- HfRaS3 [Pm-3m]: r2SCAN+rVV10 net magnetic moment per formula unit 0.00 μB
- Ga4Cu3Se8 [Pm]: r2SCAN+rVV10 net magnetic moment per formula unit 0.00 μB
- TiCo3Pt5 [Imm2]: DFT-r2SCAN (remark: another spin order may be lower) net magnetic moment per formula unit 6.10 μB
- HfCo2 [Fd-3m]: WC (remark: doubtful) net magnetic moment per formula unit 0.00 μB
- HgSbAs [R3m]: r2SCAN+rVV10 net magnetic moment per formula unit 0.00 μB
- InRhSc2 [P4/mmm]: DFT-r2SCAN net magnetic moment per formula unit 0.00 μB
- Ce2AsO2 [P63/mmc]: DFT-r2SCAN (remark: the magnetic order is undecided) net magnetic moment per formula unit 0.00 μB
- ReCaF6 [R-3]: DFT-r2SCAN net magnetic moment per formula unit 0.00 μB
- LaFeGe3 [I4mm]: DFT-r2SCAN net magnetic moment per formula unit 1.19 μB
- W5Nb4La4O27 [Cmmm]: DFT-r2SCAN net magnetic moment per formula unit 0.00 μB
- In3P2 [P-4m2]: r2SCAN+rVV10 net magnetic moment per formula unit 0.00 μB
- La4NiSb5 [P1]: r2SCAN+rVV10 net magnetic moment per formula unit 0.00 μB
- In3Ti4B2 [Pm]: DFT-r2SCAN (remark: the magnetic order is undecided) net magnetic moment per formula unit 0.4 μB
- Ta2Mn3O8 [I41/a]: RPBE (remark: in its own antiferromagnetic order) net magnetic moment per formula unit 0.00 μB
- Zn2Cu3Ti4 [C2/m]: DFT-r2SCAN net magnetic moment per formula unit 0.00 μB
- Ba3C6F5 [P3m1]: DFT-r2SCAN net magnetic moment per formula unit 0.00 μB